First-principles data

Task: estimate the r²SCAN result for Rb3KRu2O8 [P-3m1].
Answer: main component V$_{zz}$ of the EFG tensor at K -1.91 ×10²¹ V/m², EFG asymmetry parameter η at the K site 0.00, magnitude of the K quadrupole coupling constant 2.79 MHz, K NQR frequency ν$_{NQR}$ (highest line) 1.39 MHz, main component V$_{zz}$ of the EFG tensor at Ru 0.80 ×10²¹ V/m² and EFG asymmetry parameter η at the Ru site 0.01

Q: What does r²SCAN give for PdGeS [Pca2$_{1}$] (at 600 kelvin)?
A: The median MFP of heat-carrying phonons is 54 nm, the median speed of heat-carrying phonons is 2.7 km/s and the median phonon lifetime (heat-carrying modes) is 16 ps.